Within r2SCAN with spin–orbit coupling, p-type transport in SrGe<sub>3</sub>S<sub>4</sub> (Pm, No. 6) (remark: The undoped crystal's own electrons and holes change the coefficient by 10 μV/K or more up to 10¹⁸ per cm³ at 900 K, and the second set's often at heavier doping and lower temperature too. Those values hang on the gap, and on giving electrons and holes the same relaxation time. r2SCAN usually makes a gap too narrow. HSE06 gives these bands a gap of 1.19 eV) is found to have a thermopower S with 1e+18 carriers/cm³ at 300 K of 563 μV/K, a thermopower S with 1e+19 carriers/cm³ at 300 K of 366 μV/K, a thermopower S with 1e+20 carriers/cm³ at 300 K of 174 μV/K and a thermopower S with 1e+21 carriers/cm³ at 300 K of 33 μV/K.

Within HSE06 with spin–orbit coupling, n-type carriers in Sn<sub>2</sub>IF<sub>3</sub> (Cmcm, No. 63) is found to have a thermopower S with 1e+18 carriers/cm³ at 300 K of -504 μV/K, a thermopower S with 1e+19 carriers/cm³ at 300 K of -318 μV/K, a thermopower S with 1e+20 carriers/cm³ at 300 K of -175 μV/K and a thermopower S with 1e+21 carriers/cm³ at 300 K of -64 μV/K.

Within HSE06 with spin–orbit coupling, n-type carriers in MgHg<sub>2</sub>Te<sub>3</sub> (Cc, No. 9) is found to have a thermopower S with 1e+18 carriers/cm³ at 300 K of -176 μV/K and a thermopower S with 1e+19 carriers/cm³ at 300 K of -56 μV/K.

Within HSE06 with spin–orbit coupling, n-type carriers in Ag<sub>2</sub>Ga<sub>2</sub>Se<sub>3</sub>S (C2, No. 5) is found to have a thermopower S with 1e+18 carriers/cm³ at 300 K of -246 μV/K, a thermopower S with 1e+19 carriers/cm³ at 300 K of -89 μV/K and a thermopower S with 1e+20 carriers/cm³ at 300 K of -24 μV/K.

Within r2SCAN with spin–orbit coupling, electrons in BaSr2Ti2O7 (I4/mmm) is found to have a thermopower S with 1e+18 carriers/cm³ at 300 K of -538 μV/K, a thermopower S with 1e+19 carriers/cm³ at 300 K of -341 μV/K, a thermopower S with 1e+20 carriers/cm³ at 300 K of -157 μV/K and a thermopower S with 1e+21 carriers/cm³ at 300 K of -28 μV/K.

Within r2SCAN with spin–orbit coupling, p-type transport in PbTi<sub>2</sub>O<sub>6</sub> (C2/m, No. 12) (remark: The undoped crystal's own electrons and holes change the coefficient by 10 μV/K or more up to 10¹⁸ per cm³ at 900 K, and the second set's often at heavier doping and lower temperature too. Those values hang on the gap, and on giving electrons and holes the same relaxation time. r2SCAN usually makes a gap too narrow. HSE06 gives these bands a gap of 2.24 eV) is found to have a thermopower S with 1e+18 carriers/cm³ at 300 K of 714 μV/K, a thermopower S with 1e+19 carriers/cm³ at 300 K of 515 μV/K, a thermopower S with 1e+20 carriers/cm³ at 300 K of 318 μV/K and a thermopower S with 1e+21 carriers/cm³ at 300 K of 131 μV/K.

P-type transport in USb<sub>2</sub>O<sub>6</sub> (C2/m, No. 12) was studied in r2SCAN with spin–orbit coupling (remark: The undoped crystal's own electrons and holes change the coefficient by 10 μV/K or more up to 10¹⁸ per cm³ at 900 K, and the second set's often at heavier doping and lower temperature too. Those values hang on the gap, and on giving electrons and holes the same relaxation time. r2SCAN usually makes a gap too narrow. HSE06 gives these bands a gap of 2.43 eV), where its thermopower S with 1e+18 carriers/cm³ at 300 K equals 502 μV/K, its thermopower S with 1e+19 carriers/cm³ at 300 K equals 306 μV/K, its thermopower S with 1e+20 carriers/cm³ at 300 K equals 131 μV/K and its thermopower S with 1e+21 carriers/cm³ at 300 K equals 36 μV/K.

Holes in ZnSiP (C2/m) was studied in r2SCAN with spin–orbit coupling (remark: The undoped crystal's own electrons and holes change the coefficient by 10 μV/K or more up to 10¹⁹ per cm³ at 300 K, up to 10²⁰ at 600 K and up to 10²⁰ at 900 K, and the second set's often at heavier doping and lower temperature too. Those values, of which some even have their sign reversed, hang on the overlap, and on giving electrons and holes the same relaxation time. r2SCAN can close a real gap. HSE06 gives these bands a gap of 0.37 eV), where its thermopower S with 1e+18 carriers/cm³ at 300 K equals -3 μV/K, its thermopower S with 1e+19 carriers/cm³ at 300 K equals 69 μV/K and its thermopower S with 1e+20 carriers/cm³ at 300 K equals 61 μV/K.

Electrons in BaTeO3 (P21/m) was studied in r2SCAN with spin–orbit coupling, where its thermopower S with 1e+18 carriers/cm³ at 300 K equals -656 μV/K, its thermopower S with 1e+19 carriers/cm³ at 300 K equals -458 μV/K, its thermopower S with 1e+20 carriers/cm³ at 300 K equals -260 μV/K and its thermopower S with 1e+21 carriers/cm³ at 300 K equals -71 μV/K.

P-type transport in Y<sub>3</sub>InC (Pm-3m, No. 221) was studied in HSE06 with spin–orbit coupling, where its thermopower S with 1e+18 carriers/cm³ at 300 K equals -37 μV/K, its thermopower S with 1e+19 carriers/cm³ at 300 K equals -34 μV/K, its thermopower S with 1e+20 carriers/cm³ at 300 K equals 3 μV/K and its thermopower S with 1e+21 carriers/cm³ at 300 K equals 38 μV/K.

Within r2SCAN with spin–orbit coupling, n-type carriers in BaY<sub>2</sub>PdO<sub>5</sub> (P4/mbm, No. 127) is found to have a thermopower S with 1e+18 carriers/cm³ at 300 K of -755 μV/K, a thermopower S with 1e+19 carriers/cm³ at 300 K of -556 μV/K, a thermopower S with 1e+20 carriers/cm³ at 300 K of -358 μV/K and a thermopower S with 1e+21 carriers/cm³ at 300 K of -164 μV/K.

Electrons in CaGa2S4 (Cccm) was studied in HSE06 with spin–orbit coupling, where its thermopower S with 1e+18 carriers/cm³ at 300 K equals -517 μV/K, its thermopower S with 1e+19 carriers/cm³ at 300 K equals -321 μV/K and its thermopower S with 1e+20 carriers/cm³ at 300 K equals -147 μV/K.

Within HSE06 with spin–orbit coupling, n-type carriers in monoclinic indium(II) selenide is found to have a thermopower S with 1e+18 carriers/cm³ at 300 K of -412 μV/K, a thermopower S with 1e+19 carriers/cm³ at 300 K of -224 μV/K, a thermopower S with 1e+20 carriers/cm³ at 300 K of -89 μV/K and a thermopower S with 1e+21 carriers/cm³ at 300 K of -49 μV/K.

Within r2SCAN with spin–orbit coupling, holes in BaAu2SnSe3S (P1) (remark: The undoped crystal's own electrons and holes change the coefficient by 10 μV/K or more up to 10¹⁸ per cm³ at 900 K, and the second set's often at heavier doping and lower temperature too. Those values hang on the gap, and on giving electrons and holes the same relaxation time. r2SCAN usually makes a gap too narrow. HSE06 gives these bands a gap of 1.29 eV) is found to have a thermopower S with 1e+18 carriers/cm³ at 300 K of 444 μV/K, a thermopower S with 1e+19 carriers/cm³ at 300 K of 250 μV/K, a thermopower S with 1e+20 carriers/cm³ at 300 K of 87 μV/K and a thermopower S with 1e+21 carriers/cm³ at 300 K of 17 μV/K.

Within r2SCAN with spin–orbit coupling, n-type carriers in CdSnSbAs (Cc, No. 9) (remark: The undoped crystal's own electrons and holes change the coefficient by 10 μV/K or more up to 10¹⁸ per cm³ at 300 K, up to 10¹⁸ at 600 K and up to 10¹⁹ at 900 K, and the second set's often at heavier doping and lower temperature too. Those values hang on the gap, and on giving electrons and holes the same relaxation time. r2SCAN usually makes a gap too narrow. HSE06 gives these bands a gap of 0.09 eV) is found to have a thermopower S with 1e+18 carriers/cm³ at 300 K of -95 μV/K and a thermopower S with 1e+19 carriers/cm³ at 300 K of -38 μV/K.

P-type transport in CsCuO (Cmcm, No. 63) was studied in r2SCAN with spin–orbit coupling (remark: The undoped crystal's own electrons and holes change the coefficient by 10 μV/K or more up to 10¹⁸ per cm³ at 900 K, and the second set's often at heavier doping and lower temperature too. Those values hang on the gap, and on giving electrons and holes the same relaxation time. r2SCAN usually makes a gap too narrow. HSE06 gives these bands a gap of 2.20 eV), where its thermopower S with 1e+18 carriers/cm³ at 300 K equals 614 μV/K, its thermopower S with 1e+19 carriers/cm³ at 300 K equals 416 μV/K, its thermopower S with 1e+20 carriers/cm³ at 300 K equals 229 μV/K and its thermopower S with 1e+21 carriers/cm³ at 300 K equals 80 μV/K.